Computed values

1. cadmium silicon arsenide (110) [I-42d]/magnesium germanium phosphide (110) [I-42d] junction: r2SCAN+rVV10 work of separation W<sub>sep</sub> 1.72 J m⁻², minimum distance across the interface 2.24 Å, dipole at the interface 0.09 eV
2. orthorhombic GaO<sub>2</sub>Tl (Ima2): r2SCAN shifted to the HSE06 gap refractive index along the a axis at 589 nm 2.26, real part of the refractive index for E ∥ b at 589 nm 2.36, refractive index for 589 nm light polarised parallel to the c-axis 2.46
3. Ra3Mn2O8 (R-3m): r2SCAN+U Curie-Weiss temperature θ<sub>CW</sub> -9.9 K
4. hexagonal GeMnNi (P6<sub>3</sub>/mmc), spins up-up-down-down: DFT (PBEsol) average nearest-neighbour interatomic distance 2.404 Å
5. tetragonal In<sub>6</sub>Sn<sub>5</sub> (I4/mmm): r2SCAN meta-GGA rms group velocity of electrons at the Fermi energy 12.87 10⁵ m/s, intraband plasma frequency for a-axis polarisation 9.31 eV, ω<sub>p</sub> (E ∥ b) 9.31 eV, ħω_p,c 7.05 eV
6. rhombohedral B<sub>4</sub>Cd<sub>3</sub>O<sub>12</sub>Zn<sub>3</sub> (R3): r2SCAN meta-GGA mean atoms-in-molecules (AIM) charge on Cd 1.36 e, mean atoms-in-molecules (AIM) charge on Zn 1.37 e, mean atoms-in-molecules (AIM) charge on B 2.41 e, mean atoms-in-molecules (AIM) charge on O -1.48 e
7. C16H12FIO2S (P-1): r2SCAN+rVV10 shifted to the HSE06 gap refractive index at 589 nm in a direction 28° from the a axis 1.75, RI at 589 nm (vibration direction 49° from b) 1.84, principal index of refraction at λ = 589 nm with vibration direction 32° from c 2.05
8. tetragonal NNiSiY (P4/nmm): r2SCAN meta-GGA reflectance at a wavelength of 450 nm 30 %, reflectance at a wavelength of 550 nm 27 %, reflectance at a wavelength of 633 nm 23 %, reflectance at a wavelength of 650 nm 22 %
9. a-(HfO<sub>2</sub>)<sub>0.71</sub>(SiO<sub>2</sub>)<sub>0.29</sub>: r2SCAN with HSE06's shift (remark: a learned potential made the glass) theoretical Tauc gap 5.800 eV, index of refraction at 633 nm 1.914
10. In4AlN5 (I-4m2): r2SCAN meta-GGA net magnetization 0.00 μB/atom
11. orthorhombic AgBa<sub>6</sub>In<sub>3</sub> (Amm2): r2SCAN+rVV10 (remark: the magnetic order is undecided) maximum local magnetic moment 0.11 μ_B, net magnetization 0.01 T, magnitude of the spin polarization at the Fermi level 15 %
12. orthorhombic Pt<sub>4</sub>RhW (Pmmm): r2SCAN meta-GGA mean W Bader volume 12.7 Å³, mean Rh Bader volume 13.8 Å³, mean Pt Bader volume 15.9 Å³